Simulation summary

[r2SCAN meta-GGA] KSbO3-type La₃Ir₃O₁₁: mean phonon frequency = 335 cm-1, Debye temperature of the mean phonon frequency = 642 K, widest phonon gap = 11 cm-1, zero point energy = 62.2 meV/atom, isochoric specific heat at 298 K = 0.284 J/(g K)
[r2SCAN meta-GGA] hexagonal Y₃AlTiS₇ (P6₃): mean phonon frequency (Y) = 130 cm-1, mean phonon frequency (Al) = 339 cm-1, mean phonon frequency (Ti) = 218 cm-1, mean phonon frequency (S) = 243 cm-1
[r2SCAN+rVV10] YCuMnTe3 (Cmcm): mean phonon frequency (Y) = 127 cm-1, mean phonon frequency (Cu) = 127 cm-1, mean phonon frequency (Mn) = 134 cm-1, mean phonon frequency (Te) = 101 cm-1
[r2SCAN meta-GGA] A15 Mo₃Si (Pm-3n): mean phonon frequency (Mo) = 205 cm-1, mean phonon frequency (Si) = 307 cm-1
[r2SCAN+rVV10] Rb2PbPuSe4 (P2/m): mean phonon frequency = 97 cm-1, Debye temperature of the mean phonon frequency = 187 K, widest phonon gap = 0 cm-1, zero point energy = 18.1 meV/atom, isochoric specific heat at 298 K = 0.208 J/(g K)
[r2SCAN meta-GGA] orthorhombic KGaH₄ (Pnma): mean phonon frequency (K) = 96 cm-1, mean phonon frequency (Ga) = 121 cm-1, mean phonon frequency (H) = 1008 cm-1
[r2SCAN+rVV10] trigonal BaMg₅Bi₄ (P-3m1): mean phonon frequency (Ba) = 82 cm-1, mean phonon frequency (Mg) = 186 cm-1, mean phonon frequency (Bi) = 70 cm-1
[r2SCAN+rVV10] orthorhombic Ca₄BiNTe (Cmcm): mean phonon frequency (Ca) = 178 cm-1, mean phonon frequency (Bi) = 75 cm-1, mean phonon frequency (N) = 380 cm-1, mean phonon frequency (Te) = 88 cm-1
[r2SCAN meta-GGA] orthorhombic Ba₄Ir₃O₁₀ (Cmce): mean phonon frequency (Ba) = 98 cm-1, mean phonon frequency (Ir) = 187 cm-1, mean phonon frequency (O) = 390 cm-1
[r2SCAN meta-GGA] orthorhombic AgScTe₂O₈ (Cmmm): mean phonon frequency (Ag) = 111 cm-1, mean phonon frequency (Sc) = 244 cm-1, mean phonon frequency (Te) = 233 cm-1, mean phonon frequency (O) = 418 cm-1
[r2SCAN meta-GGA] orthorhombic Sr₂PdH₄ (Pnma): mean phonon frequency (Sr) = 111 cm-1, mean phonon frequency (Pd) = 104 cm-1, mean phonon frequency (H) = 788 cm-1
[r2SCAN+rVV10] monoclinic Na₃GdBr₆ (P2₁/c): mean phonon frequency (Na) = 127 cm-1, mean phonon frequency (Gd) = 107 cm-1, mean phonon frequency (Br) = 91 cm-1
[r2SCAN meta-GGA] cubic InAl₃As₄ (P-43m): mean phonon frequency (In) = 129 cm-1, mean phonon frequency (Al) = 295 cm-1, mean phonon frequency (As) = 176 cm-1
[r2SCAN meta-GGA] Ta3Al3C (Fd-3m): mean phonon frequency (Ta) = 136 cm-1, mean phonon frequency (Al) = 319 cm-1, mean phonon frequency (C) = 602 cm-1
[r2SCAN+rVV10] monoclinic Sn(NH₂)₂F₂ (C2/m): mean phonon frequency (Sn) = 188 cm-1, mean phonon frequency (N) = 610 cm-1, mean phonon frequency (H) = 1714 cm-1, mean phonon frequency (F) = 259 cm-1
[r2SCAN+rVV10] BiIn2SbTe4 (P2/m): mean phonon frequency = 76 cm-1, Debye temperature of the mean phonon frequency = 146 K, widest phonon gap = 0 cm-1, zero point energy = 14.1 meV/atom, isochoric specific heat at 298 K = 0.184 J/(g K)